Simulation summary

## NaCl-type magnesium selenide, temperature: 300
HSE06 results
HSE06 lattice thermal conductivity κ_lat in the c direction at 300 K from the phonon Boltzmann equation: 9.49 W m⁻¹ K⁻¹

## trigonal AlLiGeSi₆As₂ in P3m1, temperature: 300
HSE06 results
HSE06 lattice thermal conductivity κ_lat in the c direction at 300 K from the phonon Boltzmann equation: 3.14 W m⁻¹ K⁻¹

## ilmenite sodium antimonate in R3̄, temperature: 300
HSE06 results
HSE06 lattice thermal conductivity κ_lat in the c direction at 300 K from the phonon Boltzmann equation: 3.03 W m⁻¹ K⁻¹

## trigonal AlGaN₂ in P3m1, temperature: 300
HSE06 results
HSE06 lattice thermal conductivity κ_lat in the c direction at 300 K from the phonon Boltzmann equation: 134.89 W m⁻¹ K⁻¹

## tetragonal CuAg₂SbS₄ in I4̄, temperature: 300
HSE06 results
HSE06 lattice thermal conductivity κ_lat in the c direction at 300 K from the phonon Boltzmann equation: 0.81 W m⁻¹ K⁻¹

## Li3Be3As2P in P4/nmm, temperature: 300
HSE06 results
HSE06 lattice thermal conductivity κ_lat in the c direction at 300 K from the phonon Boltzmann equation: 2.32 W m⁻¹ K⁻¹

## orthorhombic SnHfO₄ in Cmmm, temperature: 300
HSE06 results
HSE06 lattice thermal conductivity κ_lat in the c direction at 300 K from the phonon Boltzmann equation: 47.79 W m⁻¹ K⁻¹